{"compound": "rhombohedral SrSnTi₂O₆", "space_group": "#146", "method": "MACE-MPA-0 (machine-learned potential)", "remark": "doubtful: it relaxed to a cell whose proportions differ from the given one's by over 8%", "volume of the unit cell (hexagonal axes, 30 atoms) [Å³]": 469.5}
{"compound": "zinc-blende Si₀.₅Ge₀.₅", "space_group": "#216", "method": "rev-vdW-DF2", "volume of the unit cell [Å³]": 176.2, "number of atoms in the cell": 8}